Calculated properties

| compound | symmetry | theory | ħω_p (intraband, unscreened) [eV] | minimum Drude plasma frequency over polarization directions [eV] | localized surface plasmon resonance quality factor −ε$_{1}$/ε$_{2}$ at 633 nm | total solar absorptance of an opaque surface [%] | VLT (10 nm film) [%] | hyperbolic spectral bandwidth Δ(ħω) [eV] |
|---|---|---|---|---|---|---|---|---|
| AgPt$_{12}$Zn$_{3}$ | P4/mmm | r2SCAN meta-GGA | 5.33 | 5.22 | 0.59 | 28 | 20 | 0.00 |